Computed values

1. Bi₆Cu₃S₁₀I (#62): RPBE cell volume (Z = 4) 2084 Å³, volume per atom 26.05 Å³
2. B2 CaCd: r2SCAN conventional cell volume 55.64 Å³, number of atoms in the cell 2
3. Y4Co4InGa (P4/m): PET-OMat-S (machine-learned potential) unit cell volume (10 atoms) 192.6 Å³, volume per atom 19.26 Å³
4. CaScGe2 (Pmmn): PBEsol cell volume 168.2 Å³, number of formula units Z 2
5. IrNiSi₂ (#31): PBE cell volume V 108.5 Å³, number of formula units Z 2, volume per atom 13.56 Å³
6. Lu5Bi3S12 (C2): r2SCAN+rVV10 unit cell volume (Z = 2) 1008 Å³
7. CaNi3Si2 (P6/mmm): r2SCAN unit cell volume 82.74 Å³, number of atoms in the cell 6, volume per atom 13.79 Å³
8. CdAlSbTe (#31): r2SCAN+rVV10 unit cell volume (8 atoms) 252.5 Å³
9. ordered Ba₀.₅Sr₀.₅Pt₂ (#216): r2SCAN cell volume V 494.4 Å³, number of atoms in the cell 24
10. Cu4CoSn2S7 (C2): PBEsol (remark: not the ground state) conventional cell volume 532.5 Å³, number of atoms in the cell 28, volume per atom 19.02 Å³
11. D019 MgCd₃: PBE+D3(BJ) unit cell volume 163.4 Å³, number of formula units Z 2
12. In4AlAs5 (Cm): PBE unit cell volume 562.0 Å³, number of atoms in the cell 20, volume per atom 28.10 Å³
13. A15 Ti₃Au: PBE unit-cell volume (8 atoms) 133.3 Å³, volume per atom 16.66 Å³
14. Mn₆Te₅S (#146): PET-OMat-S (machine-learned potential) (remark: doubtful: it relaxed to a cell whose proportions differ from the given one's by over 8%) unit cell volume (hexagonal axes) 795.8 Å³, number of formula units Z 3, volume per atom 22.10 Å³
15. murashkoite (FeP): PBEsol unit cell volume 88.36 Å³, number of atoms in the cell 8, volume per atom 11.04 Å³
16. ordered Sn₀.₂₅Ge₀.₅Si₀.₂₅O₂ (#5): MACE-MPA-0 (machine-learned potential) volume of the conventional unit cell (24 atoms) 406.1 Å³
17. Ba4AgGa5Se12 (P-4): r2SCAN+rVV10 unit cell volume (44 atoms) 1225 Å³
18. La4N2O3 (P-6m2): PET-OMat-S (machine-learned potential) cell volume V 164.8 Å³, number of formula units Z 1
19. Pb₄CdTe₅ (#139): revTPSS cell volume V (Z = 2) 658.4 Å³
20. Ca2MnCu3Ge4 (P-4m2): r2SCAN cell volume (10 atoms) 176.3 Å³, volume per atom 17.63 Å³
21. AgIr₃ (#221): PET-OMat-S (machine-learned potential) volume of the conventional unit cell 60.65 Å³, number of formula units Z 1, volume per atom 15.16 Å³
22. VCl₂ (#57): r2SCAN+U+rVV10 conventional cell volume (12 atoms) 259.1 Å³, volume per atom 21.59 Å³
23. Ca₂IrH₅ (#107): N12-SX conventional cell volume 187.5 Å³, number of formula units Z 2
24. Li2RhGa (Fm-3m): r2SCAN cell volume V 199.7 Å³, number of atoms in the cell 16
25. Ni₂RhAl₃ (#156): HSE03 unit cell volume (Z = 1) 78.84 Å³
26. BeCdZn₂Se₄ (#160): PBEsol volume of the unit cell (hexagonal axes, Z = 3) 535.3 Å³
27. K₂Ti₂MnO₇ (#18): PBE+U conventional cell volume (Z = 2) 422.6 Å³
28. ZrWGe₂Si₂ (#38): PET-OMAD-S (machine-learned potential) cell volume 185.0 Å³, number of atoms in the cell 12
29. CrSbSe4 (C2/m): r2SCAN+rVV10 conventional cell volume 287.9 Å³, number of formula units Z 2
30. CsHg (Pm-3m): HISS+SOC unit cell volume (Z = 1) 96.13 Å³
31. ScAlNAs (R3m): PBEsol volume of the unit cell (hexagonal axes) 421.5 Å³, number of formula units Z 6
32. Ga₂Al₂AsP₃ (#42): SevenNet-l3i5 (machine-learned potential) cell volume V 685.8 Å³, number of formula units Z 4, volume per atom 21.43 Å³